Simulation summary

We ran DFT-HSE06 on Ti replacing Nb in wolframite indium niobate and found that its trap level Et − Ev (3+/+) is 0.86 eV, its trap depth Ec − Et (3+/+) is 4.01 eV, its trap level Et − Ev (+/-) is 1.27 eV and its trap depth Ec − Et (+/-) is 3.60 eV.
We ran r²SCAN+rVV10 with HSE06 band edges on Si on Mg's site in Cu2MgSiTe4 (I-42m) (remark: further charges may be stable) and found that its trap level Et − Ev (2+/+) is 0.40 eV, its trap depth Ec − Et (2+/+) is 1.16 eV, its trap level Et − Ev (+/0) is 0.65 eV and its trap depth Ec − Et (+/0) is 0.92 eV.